compound & space group & theory & remark & result \\
\hline
SrLa2Sn2 & P4/mbm & MACE-MPA-0 (machine-learned potential) & - & cell volume V 345.0 Å³; number of formula units Z 2; volume per atom 34.50 Å³ \\
LaCu2Ag & Cmcm, #63 & r²SCAN & - & cell volume V (16 atoms) 324.0 Å³ \\
TiNiSi4 & C2/m, #12 & r2SCAN+rVV10 & - & cell volume V 174.4 Å³; number of formula units Z 2 \\
LaWO4 & C2/c, #15 & r²SCAN & - & cell volume V (24 atoms) 327.2 Å³; volume per atom 13.63 Å³ \\
YMn2In & R3m & r²SCAN & doubtful: it relaxed to a cell whose proportions differ from the given one's by over 8% & cell volume V (hexagonal axes) 272.0 Å³; number of atoms in the cell 12 \\
SrSnGe & P3m1, #156 & r2SCAN+rVV10 & - & cell volume V 86.46 Å³; number of atoms in the cell 3 \\
BaSeF6 & C2, #5 & PBEsol & - & cell volume V (Z = 2) 237.2 Å³ \\
Na3Al2Sn2Bi & Cmcm, #63 & r2SCAN+rVV10 & - & cell volume V 852.2 Å³; number of formula units Z 4; volume per atom 26.63 Å³ \\
Heusler MnAu2Al & - & PBE & - & cell volume V 260.7 Å³; number of atoms in the cell 16 \\
In5As2Sb3 & R3m & PET-OMAD-S (machine-learned potential) & - & cell volume V (hexagonal axes) 960.2 Å³; number of formula units Z 3 \\
GaSiSb & Pm, #6 & r2SCAN+rVV10 & - & cell volume V (36 atoms) 924.8 Å³; volume per atom 25.69 Å³ \\
NdRhAs & I4_1md, #109 & r²SCAN & - & cell volume V 254.0 Å³; number of formula units Z 4 \\
URuSi & Pnma, #62 & r²SCAN & - & cell volume V 212.0 Å³; number of formula units Z 4; volume per atom 17.67 Å³ \\
As4SiS8 & F-43m, #216 & PET-MAD-S 1.6 (machine-learned potential) & - & cell volume V (Z = 4) 1164 Å³ \\
GaAlSbAs & R3m, #160 & r²SCAN & - & cell volume V (hexagonal axes) 310.3 Å³; number of atoms in the cell 12; volume per atom 25.86 Å³ \\
HfZrN2 & R-3m, #166 & r2SCAN+rVV10 & - & cell volume V (hexagonal axes) 141.1 Å³; number of formula units Z 3; volume per atom 11.76 Å³ \\
Fr2NaGdCl6 & Fm-3m, #225 & r2SCAN+rVV10 & - & cell volume V 1242 Å³; number of formula units Z 4 \\
Ti4Pd3PtGe4 & P-43m & PBEsol & - & cell volume V 204.7 Å³; number of atoms in the cell 12 \\
RbF2 & I4/mmm, #139 & vdW-DF-cx & - & cell volume V 111.4 Å³; number of formula units Z 2 \\
MgCdSe2 & P-3m1, #164 & PBEsol & - & cell volume V 258.0 Å³; number of formula units Z 3 \\
GaAlO3 & R-3 & PBEsol & - & cell volume V (hexagonal axes, 30 atoms) 273.7 Å³; volume per atom 9.124 Å³ \\
Ir4Rh4Zn4Al3Ga & P-42m & HSE06 & - & cell volume V (16 atoms) 213.6 Å³ \\
LaGaSe3 & Pm-3m & PET-OMAD-S (machine-learned potential) & - & cell volume V (Z = 1) 122.0 Å³; volume per atom 24.40 Å³ \\
CdZn4S3Se2 & R3m, #160 & PBEsol & - & cell volume V (hexagonal axes, 30 atoms) 647.0 Å³ \\